| Formula | Space group | Method | Result |
|---|---|---|---|
| LaScMn2Si2C | Cm | DFT-r2SCAN | ρ × λ (worst axis) 75.5 ×10⁻¹⁶ Ω m²; transport spin polarisation 9 % |
| rhombohedral Gd2Co7 | No. 166 | DFT-r2SCAN | ρ × λ (worst axis) 25.2 ×10⁻¹⁶ Ω m²; transport spin polarisation -67 % |
| tetragonal Y2IrAl8 | No. 123 | DFT-r2SCAN | ρ × λ (worst axis) 32.1 ×10⁻¹⁶ Ω m² |
| orthorhombic La2IrAgZn4 | No. 38 | DFT-r2SCAN | ρ × λ (worst axis) 25.4 ×10⁻¹⁶ Ω m² |
| rhombohedral Zr6SnN | No. 148 | DFT-r2SCAN | ρ × λ (worst axis) 30.9 ×10⁻¹⁶ Ω m² |
| tetragonal LaAu4Al8Si | No. 99 | DFT-r2SCAN | ρ × λ (worst axis) 52.1 ×10⁻¹⁶ Ω m² |
| orthorhombic V6ZnAl5 | No. 71 | DFT-r2SCAN | ρ × λ (worst axis) 43.9 ×10⁻¹⁶ Ω m² |
| orthorhombic CoIr | No. 59 | DFT-r2SCAN | ρ × λ (worst axis) 11.7 ×10⁻¹⁶ Ω m² |